We ran r2SCAN on In5P2As2Sb (space group Cm) and found that its minimum first-shell distance around P is 2.559 angstrom and its maximum first-shell P–neighbour separation r_max is 2.595 angstrom.